Computed values

- ZnO in F-43m, no. 216, -2% strain applied along the [001] axis: PET-MAD-S 1.6+D3(BJ) (machine-learned potential) energy relative to the unstrained cell 0.719 meV/atom, uniaxial stress, positive in tension -0.905 GPa
- ZrWTi2Ge4 in I-4m2, no. 119: DFT (PBEsol) density of states within about 0.2 eV of the Fermi level 0.566 states/eV per atom, shear modulus (Hill average) 37.76 GPa, Young's modulus (Hill average) 103.7 GPa, elastic constant C11 318.5 GPa, elastic constant C12 47.62 GPa, elastic constant C13 39.89 GPa